{"formula": "Cs1 In1 Nb1 Te4 Tl1", "sg": "I222, orthorhombic", "xc": "r²SCAN", "unit cell volume [Å³]": 640.6, "number of atoms in the cell": 16}
{"formula": "Ga1 In4 Sb5", "sg": "Imm2, orthorhombic", "xc": "PET-MAD-S 1.6 (machine-learned potential)", "volume of the unit cell [Å³]": 674.1, "number of formula units Z": 2, "volume per atom [Å³]": 33.71}
{"formula": "Cd1 P1 Sb1", "sg": "P1, triclinic", "xc": "r²SCAN", "unit cell volume (Z = 2) [Å³]": 161.1}
{"formula": "K1 Mo2 O8 Y1", "sg": "Pbcn, orthorhombic", "xc": "r2SCAN+rVV10", "cell volume (48 atoms) [Å³]": 720.0}
{"formula": "C40 TaSi2", "xc": "r²SCAN", "unit cell volume (9 atoms) [Å³]": 129.7}
{"formula": "Ag2 Ba1 Pa2 S7", "sg": "I4/mmm, tetragonal", "xc": "r2SCAN+rVV10", "volume of the conventional unit cell (Z = 2) [Å³]": 574.1}
{"formula": "La3Ni2N3P2", "sg": "I4/mmm", "xc": "PBEsol", "unit cell volume [Å³]": 301.9, "number of formula units Z": 2, "volume per atom [Å³]": 15.10}
{"formula": "As1 Ba6 N2 P1", "sg": "Fm-3m, cubic", "xc": "PBEsol", "cell volume [Å³]": 1210, "number of formula units Z": 4}
{"formula": "As1 In2 Sb1", "sg": "Cm, monoclinic", "xc": "PET-MAD-S 1.6 (machine-learned potential)", "conventional cell volume [Å³]": 756.3, "number of formula units Z": 6}
{"formula": "Cu2HgGeSe3Te", "sg": "Amm2", "xc": "PET-MAD-S 1.6 (machine-learned potential)", "volume of the conventional unit cell [Å³]": 787.7, "number of formula units Z": 4}
{"formula": "Be1 Li2 S4 Si1", "sg": "Pc, monoclinic", "xc": "r2SCAN+rVV10", "cell volume V (16 atoms) [Å³]": 283.0}
{"formula": "C1 Nb1 Sn1 V1", "sg": "P-6m2, hexagonal", "xc": "r²SCAN", "volume of the conventional unit cell (8 atoms) [Å³]": 117.1}
{"formula": "Mg8 S1 Se1 Te6", "sg": "Pm, monoclinic", "xc": "PBEsol", "volume of the conventional unit cell (16 atoms) [Å³]": 493.4}
{"formula": "La8 Se7", "sg": "Fm-3m, cubic", "xc": "r²SCAN", "unit-cell volume (Z = 4) [Å³]": 1803}
{"formula": "B6 Tb2 W1", "sg": "P6/mmm, hexagonal", "xc": "PBE", "unit cell volume [Å³]": 97.02, "number of atoms in the cell": 9}
{"formula": "Rb2PdC2", "sg": "P-3m1", "xc": "PBEsol", "cell volume (5 atoms) [Å³]": 129.2}